Calculated properties

Calculations on Ca₂Zn₄GeSi₃ [P4̄m2] with r2SCAN yield a Zn 3d electron count per atom (filled states) of 9.9, an occupied Zn 3d band centre relative to E_F of -8.08 eV, a Ge 4s electron count per atom (filled states) of 1.7, an occupied Ge 4s band centre relative to E_F of -8.73 eV, a Ge 4p electron count per atom (filled states) of 3.4 and an occupied Ge 4p band centre relative to E_F of -3.85 eV. With vdW-DF-C09, we obtain for Se_Te (site 3 of 8) in HfZr₂PtTe₈ [P3m1] (1 in every 32 substituted) a DOS within ~0.4 eV of E_F of 0.279 states/eV per atom. Experimentally, As2Te3 (C2/m) has a band gap of 1.0 eV (monoclinic, 0 K). With PBEsol, we obtain for monoclinic As₂Te₃ a theoretical direct band gap of 0.43 eV. Calculations on CrMnB₃ [Cmcm] with r2SCAN yield a C11 of 407 GPa, a C12 of 73.0 GPa, a C13 of 117 GPa, a C22 of 582 GPa, a C23 of 93.3 GPa and a C33 of 566 GPa. Calculations on SiO₂-Al₂O₃-ZrO₂ glass (molar ratio 66.7:19:14.3) with r2SCAN+rVV10 (remark: a learned potential made the glass; this method failed its lab check; its conductivities tend to be low) yield a k_AF (T = 600 K) of 1.07 W/mK. With r2SCAN, we obtain for Ti₁₀AlSb₅ [I422] a ħω_p of 2.06 eV, an rms Fermi velocity ⟨v_F²⟩^(1/2) of 1.84 ×10⁵ m/s, a ρ_0λ product of 23.4 ×10⁻¹⁶ Ω m², a min. plasma freq. of 1.63 eV, an ω_p,max of 2.73 eV and an electrical resistivity times electron mean free path (ρ·λ) for transport along the best axis of 14.9 ×10⁻¹⁶ Ω m². With r2SCAN, we obtain for Ni₂P in contact with Si(110) an interface energy E_int of 0.15 J m-2. With r2SCAN, we obtain for Pd4Zn [Fdd2] an ε_2 at 0.5 eV excluding the intraband (Drude) term of 86, an ε_2 at 0.75 eV excluding the intraband (Drude) term of 63, an ε_2 at 1 eV excluding the intraband (Drude) term of 48, an ε_2 at 1.25 eV excluding the intraband (Drude) term of 37, an ε_2 at 1.5 eV excluding the intraband (Drude) term of 30 and an ε_2 at 2 eV excluding the intraband (Drude) term of 24. Calculations on Mo2Cr2C3 [C2/m] (+1.5% uniaxial strain along [010]) with r2SCAN yield a volume of 11 Å^3/atom. Calculations on EuCu2Sn2 [C2/m] with r2SCAN yield a largest local spin moment inside an integration sphere of 6.80 μ_B. Calculations on MgCd₃SeTe₃ [Amm2] with PBEsol yield a θ_D from elastic constants of 169.4 K. With HSE06, we obtain for the (1 0 5̄) As₂O₃ surface [P2₁] (terminated by O over AsO₂, from the bulk band edges) a surface EA of 2.7 eV. With r2SCAN+rVV10, we obtain for the (121) surface of Th4SiBi3 [P2/c] an E_vac − E_F of 3.5 eV. Calculations on Nd₂Cu₂Cd [Immm] with PET-OMat-S (machine-learned potential) yield an incompressibility of 60 GPa. Calculations on Y₄SeS₂ [R3̄m] with PBEsol yield a DOS within ~0.2 eV of E_F of 0.563 states/eV per atom. With r2SCAN+DMFT at 600 K with a fixed double counting, we obtain for Mo₂Ga₂C [P6₃/mmc] a percentage of magnetic-ion-derived states at the poorer edge of the DMFT gap E_g, reported as 0 if E_g is zero or set by a wide band of 0.00 %. Calculations on the (001) surface of SrCaZn2F8 [I-4] (ending in 2 F over SrZn, from the bulk band edges) with HSE06 yield a surface ionization potential (IP) of 9.9 eV. Calculations on Cs3Tm3NpS8 [R-3m] with r2SCAN+rVV10 yield a volume of 30 Å^3/atom. With PBEsol, we obtain for Ca4P2ClBr [P2/m] a polycrystalline transverse sound velocity of 2.912 km s⁻¹ and a θ_D from elastic constants of 327.3 K. Calculations on a (101) slab of YAuBi₂ (approximately 8 Å in thickness, {112}-oriented with respect to the parent tetragonal axes) with PBEsol yield an a-axis lattice constant of 4.622 Å, a b lattice parameter of 10.52 Å, a nearest-neighbor distance averaged over all atoms of 2.977 Å and a thickness t measured between outermost atomic centres of 7.541 Å. Calculations on LaSn₃S₆ [P2₁/m] with r2SCAN+rVV10 yield a volume of 24 Å^3/atom. With r2SCAN+U, we obtain for AgPuF6 [R-3] a site-projected magnetic moment of Ag of -0.12 μ_B and a site-projected magnetic moment of Pu of 2.83 μ_B. Calculations on V2W5Mo5 [C2/m] with r2SCAN yield a V-3d N(E_F) per eV per V atom of 0.56, a W-5d N(E_F) per eV per W atom of 0.32 and a Mo-4d N(E_F) per eV per Mo atom of 0.33. Calculations on Cu₃SF₂ [Imm2] with r2SCAN yield an ε_2 at 3 eV excluding the intraband (Drude) term of 3.3 and an ε_2 at 5 eV excluding the intraband (Drude) term of 5.1. Calculations on the (0 2 1) Ru₃OsGeSi₃ surface [P2₁] with r2SCAN (remark: may be polar) yield a surface energy γ of 2.2 J m-2. With r2SCAN+rVV10, we obtain for Rb₂TlTaSe₄ [I4̄2m] a Rb 4p electron count per atom (filled states) of 6.0, an occupied Rb 4p band center relative to the valence band maximum of -10.33 eV, a Tl 6s electron count per atom (filled states) of 1.9, an occupied Tl 6s band center relative to the valence band maximum of -3.90 eV, a Tl 6p electron count per atom (filled states) of 1.0 and a Ta 5d electron count per atom (filled states) of 3.7. With r2SCAN+rVV10, we obtain for AsPO4 [P21/m] an O 2p electron count per atom (filled states) of 5.0 and an occupied O 2p band center relative to the valence band maximum of -3.38 eV. With r2SCAN, we obtain for YTaGe [I4/mmm] a Ge 4p electron count per atom (filled states) of 3.1 and an occupied Ge 4p band centre relative to E_F of -2.66 eV. Calculations on TiPd [P4/nmm] (spin-restricted) with r2SCAN yield a G of 51 GPa and a Young's modulus of 138 GPa. With PBEsol+DMFT, we obtain for a (100) film of CrP2 (about 7 Å thick, with Mo for the outermost Cr) a largest long-lived d-shell local moment in the paramagnetic state of 0.220 μ_B, a maximum short-time (τ = 0) d-shell moment of 1.841 μ_B and a quasiparticle mass enhancement 1/Z of 1.155. With r2SCAN+rVV10, we obtain for cubic CoGa(110) deposited on orthorhombic RuB₂(110) a work of separation of 3.60 J m-2, a closest atomic contact across the interface of 2.03 Å and an interfacial contact potential of -0.386 eV. With r2SCAN+rVV10, we obtain for tetragonal TeO₂(101) deposited on trirutile MgSb₂O₆(001), fit 3 a work of separation of 1.23 J m-2, a closest atomic contact across the interface of 2.04 Å and an interface dipole of -1.08 eV.